Simulation summary

PBE0 gives CaAl2Si2O7(OH)2·H2O (space group Cmcm) a theoretical lowest direct bandgap of 7.94 eV.

DFT-HSE06 predicts that H2 K1 O4 P1 (space group P21/c) has a theoretical lowest direct bandgap of 7.37 eV and a theoretical band gap with SOC of 7.31 eV. Experiment gives H2 K1 O4 P1 (I-42d) an optical gap of 7.0 eV (approximate one-photon absorption edge) and a band gap of 6.95 eV (298 K).

r²SCAN+rVV10 predicts that Ce1 Cs1 Cu1 I6 (space group C2) has a theoretical lowest direct bandgap of 0.51 eV and a theoretical band gap with SOC of 0.45 eV.

DFT-HSE06 gives P4 Sr1 (space group P21/c) a theoretical lowest direct bandgap of 1.31 eV and a theoretical band gap with SOC of 0.85 eV.